cubic Cd3MgS4 (P-43m), thallium substitutional on magnesium (TlMg)
functional: the study of a defect in DD-RSH-CAM (with r2SCAN+rVV10's lattice and size correction)
donor ionisation energy E_C − E_D calculated with DD-RSH-CAM: 0.74 eV
DD-RSH-CAM acceptor transition level of the defect relative to the valence band maximum: 2.82 eV
DD-RSH-CAM depth of the defect's deepest level from the nearer band edge: 0.74 eV

orthorhombic AsMgPSi (I212121), fluorine interstitial (F(i))
functional: the study of a defect in DD-RSH-CAM (with r2SCAN's lattice and size correction)
donor ionisation energy E_C − E_D calculated with DD-RSH-CAM: 1.43 eV
DD-RSH-CAM acceptor transition level of the defect relative to the valence band maximum: 0.60 eV
DD-RSH-CAM depth of the defect's deepest level from the nearer band edge: 0.60 eV